formula & space group & case & theory & S (300 K, doping 1e+18 cm⁻³) [μV/K] & S (300 K, doping 1e+19 cm⁻³) [μV/K] & S (300 K, doping 1e+20 cm⁻³) [μV/K] & S (300 K, doping 1e+21 cm⁻³) [μV/K] \\
\hline
CaBi$_4$O$_9$ & P2/c & electrons in the conduction band & r2SCAN+SOC & -531 & -334 & -152 & -53 \\